Ba4Bi3FeO12 in Im-3m | r2SCAN+U | minimum iron–oxygen bond distance d_min 2.06 angstrom | minimum bismuth–oxygen bond distance d_min 2.13 angstrom | minimum barium–oxygen bond distance d_min 3.01 angstrom
NiCo16FeS16 in No. 123 | r2SCAN meta-GGA | minimum cobalt–sulfur bond distance d_min 2.08 angstrom | minimum iron–sulfur bond distance d_min 2.30 angstrom | minimum nickel–sulfur bond distance d_min 2.36 angstrom
Ca3InN3 in Cmcm | r2SCAN meta-GGA | minimum indium–nitrogen bond distance d_min 2.09 angstrom | minimum calcium–nitrogen bond distance d_min 2.31 angstrom
C6H5HgN5S2 in No. 15 | r2SCAN+rVV10 | minimum nitrogen–hydrogen bond distance d_min 1.01 angstrom | minimum carbon–hydrogen bond distance d_min 1.08 angstrom | minimum carbon–nitrogen bond distance d_min 1.17 angstrom | minimum carbon–sulfur bond distance d_min 1.65 angstrom | minimum mercury–nitrogen bond distance d_min 2.44 angstrom
NaCeSn2Br8 in P2/m | r2SCAN+U | minimum tin–bromine bond distance d_min 2.87 angstrom | minimum cerium–bromine bond distance d_min 2.92 angstrom | minimum sodium–bromine bond distance d_min 2.95 angstrom
Tl4AtCl3 in No. 65 | r2SCAN+rVV10 | minimum thallium–chlorine bond distance d_min 3.12 angstrom | minimum thallium–astatine bond distance d_min 3.43 angstrom
ZnAs2O4 in No. 14 | r2SCAN+rVV10 | minimum arsenic–oxygen bond distance d_min 1.76 angstrom | minimum zinc–oxygen bond distance d_min 1.95 angstrom
HfNbSi in No. 139 | r2SCAN meta-GGA | nearest-neighbour spacing d(Nb–Nb) 2.69 angstrom | minimum hafnium–silicon bond distance d_min 2.74 angstrom
ZrTiMoRh in No. 99 | r2SCAN meta-GGA | minimum titanium–molybdenum bond distance d_min 2.71 angstrom | minimum titanium–rhodium bond distance d_min 2.77 angstrom | minimum zirconium–rhodium bond distance d_min 2.82 angstrom
Li2UCl5 in No. 59 | r2SCAN+U | minimum lithium–chlorine bond distance d_min 2.42 angstrom | minimum uranium–chlorine bond distance d_min 2.84 angstrom
Li2Sb(CO3)(PO4) in No. 11 | r2SCAN meta-GGA | minimum carbon–oxygen bond distance d_min 1.24 angstrom | minimum phosphorus–oxygen bond distance d_min 1.51 angstrom | minimum lithium–oxygen bond distance d_min 1.98 angstrom | minimum antimony–oxygen bond distance d_min 2.11 angstrom
AcFePuO6 in No. 149 | r2SCAN+U | minimum iron–oxygen bond distance d_min 2.04 angstrom | minimum plutonium–oxygen bond distance d_min 2.06 angstrom | minimum actinium–oxygen bond distance d_min 2.54 angstrom
Sr3Rh2Zn4 in No. 12 | r2SCAN meta-GGA | minimum rhodium–zinc bond distance d_min 2.45 angstrom | minimum strontium–zinc bond distance d_min 3.22 angstrom | minimum strontium–rhodium bond distance d_min 3.24 angstrom
Na3PmTb2Te6 in No. 12 | r2SCAN+rVV10 | minimum terbium–tellurium bond distance d_min 3.09 angstrom | minimum promethium–tellurium bond distance d_min 3.14 angstrom | minimum sodium–tellurium bond distance d_min 3.18 angstrom
Sn4SbTe7 in No. 164 | r2SCAN+rVV10 | minimum tin–tellurium bond distance d_min 2.95 angstrom | minimum antimony–tellurium bond distance d_min 3.07 angstrom
Sr2La2MgRuO8 in P4/mmm | r2SCAN meta-GGA | minimum magnesium–oxygen bond distance d_min 1.94 angstrom | minimum ruthenium–oxygen bond distance d_min 1.94 angstrom | minimum strontium–oxygen bond distance d_min 2.34 angstrom | minimum lanthanum–oxygen bond distance d_min 2.51 angstrom
BaVOF4 in Pca21 | r2SCAN+U | minimum vanadium–oxygen bond distance d_min 1.71 angstrom | minimum vanadium–fluorine bond distance d_min 1.86 angstrom | minimum barium–fluorine bond distance d_min 2.66 angstrom
TlWH2Cl8 in P-1 | r2SCAN+U+rVV10 | minimum hydrogen–chlorine bond distance d_min 1.31 angstrom | minimum tungsten–chlorine bond distance d_min 2.29 angstrom | minimum thallium–chlorine bond distance d_min 3.43 angstrom
NdCo4B in No. 191 | r2SCAN meta-GGA | minimum cobalt–boron bond distance d_min 2.06 angstrom | nearest-neighbour spacing d(Co–Co) 2.44 angstrom | minimum neodymium–cobalt bond distance d_min 2.93 angstrom
Li2PbCdO4 in I-42m | r2SCAN meta-GGA | minimum lithium–oxygen bond distance d_min 1.98 angstrom | minimum lead–oxygen bond distance d_min 2.08 angstrom | minimum cadmium–oxygen bond distance d_min 2.21 angstrom
Ba8Rh2F in No. 12 | r2SCAN+rVV10 | minimum barium–fluorine bond distance d_min 2.62 angstrom | minimum barium–rhodium bond distance d_min 2.88 angstrom
Ag12Ga3Sn in No. 123 | r2SCAN meta-GGA | minimum silver–gallium bond distance d_min 2.86 angstrom | nearest-neighbour spacing d(Ag–Ag) 2.88 angstrom | minimum silver–tin bond distance d_min 2.92 angstrom
Sr2NiPt in No. 160 | r2SCAN+rVV10 | minimum nickel–platinum bond distance d_min 2.43 angstrom | minimum strontium–nickel bond distance d_min 3.14 angstrom | minimum strontium–platinum bond distance d_min 3.14 angstrom
Y2BiO5 in No. 14 | r2SCAN meta-GGA | minimum bismuth–oxygen bond distance d_min 2.08 angstrom | minimum yttrium–oxygen bond distance d_min 2.17 angstrom